Computed values

Au₅Al [#65]
functional: MACE-MPA-0 (machine-learned potential)
conventional cell volume: 210.5 Å³
number of formula units Z: 2

TiNb₆In [#200]
functional: r²SCAN
conventional cell volume (8 atoms): 146.7 Å³